{"compound": "lead tin oxide (PbSnO2)", "space_group": "P4mm, #99", "method": "LDA", "cell volume V (Z = 1) [Å³]": 70.68}
{"compound": "samarium scandium germanide (SmScGe)", "space_group": "I4/mmm, #139", "method": "PBE", "volume of the unit cell (Z = 4) [Å³]": 291.5}
{"compound": "rubidium tantalum sulfide (RbTaS3)", "space_group": "Pna21, #33", "method": "r²SCAN", "cell volume [Å³]": 587.8, "number of atoms in the cell": 20}
{"compound": "intermetallic CaPdCuZn", "space_group": "R3m, #160", "method": "PBEsol", "volume of the conventional unit cell (hexagonal axes) [Å³]": 227.8, "number of atoms in the cell": 12, "volume per atom [Å³]": 18.98}
{"compound": "L10 CoFe", "space_group": "P4/mmm, #123", "method": "PBEsol", "unit-cell volume [Å³]": 20.52, "number of atoms in the cell": 2, "volume per atom [Å³]": 10.26}
{"compound": "scandium magnesium boride (ScMgB)", "space_group": "P-3m1, #164", "method": "r²SCAN", "unit cell volume [Å³]": 100.1, "number of formula units Z": 2}
{"compound": "magnesium chloride (MgCl2)", "space_group": "Cmcm, #63", "method": "LDA", "conventional cell volume [Å³]": 306.3, "number of atoms in the cell": 12}
{"compound": "Mg2ZnSe2Te", "space_group": "Immm, #71", "method": "PET-OMat-S (machine-learned potential)", "cell volume V (12 atoms) [Å³]": 267.2}
{"compound": "AgSi2AsP2", "space_group": "Cc, #9", "method": "r²SCAN", "volume of the conventional unit cell [Å³]": 483.6, "number of formula units Z": 4}
{"compound": "tungsten molybdenum sulfide (WMo2S6)", "space_group": "P-6m2, #187", "method": "GFN1-xTB (tight binding)", "remark": "doubtful: it relaxed to a cell whose proportions differ from the given one's by over 8%", "volume of the unit cell [Å³]": 160.5, "number of formula units Z": 1}
{"compound": "vanadium ruthenium arsenide (VRuAs)", "space_group": "F-43m, #216", "method": "r²SCAN", "cell volume (12 atoms) [Å³]": 190.1, "volume per atom [Å³]": 15.84}
{"compound": "In2SiGeS6", "space_group": "Cm", "method": "LDA", "unit cell volume [Å³]": 423.4, "number of atoms in the cell": 20}
{"compound": "vysotskite (palladium sulfide)", "method": "LDA", "cell volume [Å³]": 263.4, "number of formula units Z": 8, "volume per atom [Å³]": 16.46}
{"compound": "intermetallic TiTaRe2", "space_group": "P4mm, #99", "method": "PET-OMat-S (machine-learned potential)", "unit cell volume (4 atoms) [Å³]": 63.75, "volume per atom [Å³]": 15.94}
{"compound": "Ag5CuSn2", "space_group": "Pm", "method": "MACE-MPA-0 (machine-learned potential)", "volume of the conventional unit cell (8 atoms) [Å³]": 149.2}
{"compound": "half-Heusler TiPdSn", "space_group": "F-43m, #216", "method": "PBEsol", "unit cell volume [Å³]": 230.4, "number of formula units Z": 4, "volume per atom [Å³]": 19.20}
{"compound": "beryllium magnesium zinc sulfide (BeMgZn2S4)", "space_group": "P-42m, #111", "method": "PBEsol", "cell volume (8 atoms) [Å³]": 148.9}
{"compound": "LaCu3O2(CO3)", "space_group": "P3m1, #156", "method": "r2SCAN+rVV10", "unit cell volume [Å³]": 148.8, "number of formula units Z": 1, "volume per atom [Å³]": 14.88}
{"compound": "silver manganese titanium fluoride (AgMnTi2F11)", "space_group": "C2/m, #12", "method": "PBE+U", "cell volume V [Å³]": 425.1, "number of atoms in the cell": 30}
{"compound": "intermetallic Co2AlNi2", "space_group": "C2/m, #12", "method": "PBEsol", "cell volume V (Z = 2) [Å³]": 108.4}
{"compound": "GST124 (GeSb2Te4)", "space_group": "I-4m2, #119", "method": "PET-OMat-S (machine-learned potential)", "volume of the unit cell (14 atoms) [Å³]": 454.2}
{"compound": "intermetallic ScMgPt2", "space_group": "Fm-3m, #225", "method": "r²SCAN", "unit cell volume (16 atoms) [Å³]": 266.4}
{"compound": "Y2GeAs", "space_group": "Cmcm, #63", "method": "r²SCAN", "unit cell volume (16 atoms) [Å³]": 382.0}
{"compound": "strontium hafnium oxide (Sr2Hf3O8)", "space_group": "C2/m, #12", "method": "r²SCAN", "unit cell volume [Å³]": 393.9, "number of atoms in the cell": 26}